Simulation summary

| Compound | System | Method | Four-phonon contribution to the total scattering rate of heat-carrying phonons at 300 K (BTE, r2SCAN+U) [%] | Phonon mean free path at 50% cumulative lattice thermal conductivity at 300 K (BTE, r2SCAN+U) [nm] |
|---|---|---|---|---|
| 2H-copper(I) chromite | temperature: 300, grain: 100 | r²SCAN+U | 12.8 | 121.8 |